DFT results

Formula & Symmetry & Functional & Remark & Result \\
\hline
RuSbO4 & No. 109 & r²SCAN and HSE06 & signs depend on the cell's orientation & piezoelectric strain coefficient (d15) -1.2 pC/N; piezoelectric strain coefficient (d31) -0.3 pC/N; piezoelectric strain coefficient (d33) 0.4 pC/N \\
olivine-type Mg2GeSe4 & - & r²SCAN & - & strongest infrared line 250 cm-1; strongest infrared line's intensity 430 km/mol; total infrared intensity 2241 km/mol; highest polar longitudinal frequency 320 cm-1 \\
NdPt & Cmcm & r²SCAN & - & resistivity times mean free path along worst axis 19.0 ×10⁻¹⁶ Ω m² \\
CsReCl4 & Ama2 & r²SCAN+rVV10 & - & mean Bader basin volume (Cs) 37.2 Å³; mean Bader basin volume (Re) 13.3 Å³; mean Bader basin volume (Cl) 28.8 Å³ \\